Within r2SCAN, TaNi5Cu2 (space group I4/mmm) is found to have a magnetic moment of 0.00 μB per formula unit.
Within mBEEF, CoPd (space group Pm-3m) (remark: doubtful: the run may have ended in a false, metastable or unconverged electronic or spin state; other calculations of this phase find no net moment) is found to have a magnetic moment of 2.33 μB per formula unit.
NbBe5 (space group P6/mmm) was studied in r2SCAN, where its magnetic moment equals 0.00 μB per formula unit.
Sr2Ge3O8 (space group C2/m) was studied in r2SCAN, where its magnetic moment equals 0.00 μB per formula unit.
Within r2SCAN+rVV10, Cs3La2US6 (space group C2/m) is found to have a magnetic moment of 0.00 μB per formula unit.
Within r2SCAN, CsUAuTe3 (space group Cmcm) (remark: other calculations of this phase find no net moment) is found to have a magnetic moment of 2.00 μB per formula unit.
Within r2SCAN+rVV10, NbTe4 (space group P4/mcc) is found to have a magnetic moment of 0.00 μB per formula unit.
Ti5CO2N2 (space group C2/m) was studied in r2SCAN, where its magnetic moment equals 0.00 μB per formula unit.